Task: estimate the r²SCAN+rVV10 result for Sb2Si3O9 (P6_3/m, #176).
Answer: bulk modulus divided by modulus of rigidity 1.17, longitudinal wave velocity 5.09 km s⁻¹, speed of sound (transverse waves) 3.22 km s⁻¹, average elastic wave velocity vm 3.54 km s⁻¹, Debye characteristic temperature 444 K and κL,min 1.1 W/(m K)

Task: estimate the r²SCAN+rVV10 result for MnZnF4 (Pnc2) (remark: not the ground state).
Answer: atomic volume 12 Å³ per atom